formula, symmetry, case, theory, remark, result
hexagonal MgCo₆Ge₆, P6/mmm, "Co diffusion via vacancies, path: the easiest", r2SCAN on a learned potential's paths, -, migration energy barrier 1.45 eV
HfO₂, -, "Crᵢ diffusion, polar orthorhombic, q = +3, unpaired electrons: 3", RPA+ on HSE06's orbitals, this method missed its lab check, migration energy along the [0 0 1] direction 3.40 eV